Calculated properties

DFT-PBEsol run on SrThCl6 (R-3) finished: static k value = 7.5
r2SCAN with HSE06 band edges run on BaHfSi3O9 (P-6c2), Si on Hf's site finished: spectral width of the emission at T = 300 K (e⁻ capture, initial q = +1) = 0.84 eV
DFT-r2SCAN run on Au4MgY3 (#166) finished: mean Bader charge on yttrium atoms = 1.76 e, mean Bader charge on magnesium atoms = 1.51 e, mean Bader charge on gold atoms = -1.70 e
DFT-r2SCAN run on Ca5N2Se2 (C2/m) finished: average second-order on-site IFC of Ca atoms = 100 N/m, average second-order on-site IFC of N atoms = 104 N/m, average second-order on-site IFC of Se atoms = 94 N/m
DFT-r2SCAN run on ordered Ba0.5Ca0.5GaSi (#194) finished: imaginary part of the interband dielectric function at 3 eV = 12, imaginary part of the interband dielectric function at 5 eV = 7.0
HSE06 with spin–orbit coupling run on GeN2Sr2 (#64), positive charge carriers (holes) finished: largest ratio of power factor to scattering time at 300 K = 3.4 ×10¹⁰ W/(m K² s), largest ratio of power factor to scattering time at 600 K = 8.1 ×10¹⁰ W/(m K² s), largest ratio of power factor to scattering time at 900 K = 15 ×10¹⁰ W/(m K² s)
DFT-r2SCAN run on Ag6InSb (#139) finished: electronic density of states near the Fermi level (within about 0.2 eV) = 0.248 states/eV per atom
DFT-r2SCAN run on C8Ti9 (#148), dilute solid solution of copper finished: volume change per Cu solute atom = 9.0 Å^3
TASK run on Co2RuW (#119) finished: calculated band-gap energy = 0.00 eV
DFT-r2SCAN run on Pd9Sc2Ti (#123) finished: volume-specific absorption cross-section σ_abs/V of a small sphere in H₂O (400–700 nm) = 8.4 μm²/μm³, volume-specific absorption cross-section σ_abs/V of a small sphere in H₂O (700–1350 nm) = 2.2 μm²/μm³
r2SCAN+U run on Ca4Mn7O24Sr4Ti (#8) finished: per-atom electron population of the occupied Mn(3d) states = 4.8, manganese 3d band centre (filled states only, valence band top at zero) = -4.20 eV, per-atom electron population of the occupied Ti(3d) states = 2.0, titanium 3d band centre (filled states only, valence band top at zero) = -3.53 eV, per-atom electron population of the occupied O(2p) states = 5.1, oxygen 2p band centre (filled states only, valence band top at zero) = -2.44 eV
DFT-r2SCAN run on BaIn2Pd3 (#63) finished: per-atom electron population of the occupied Ba(5p) states = 6.0, occupied Ba 5p band centre relative to EF = -13.81 eV, per-atom electron population of the occupied Pd(4d) states = 9.5, occupied Pd 4d band centre relative to EF = -2.70 eV, per-atom electron population of the occupied In(5s) states = 1.2, occupied In 5s band centre relative to EF = -6.01 eV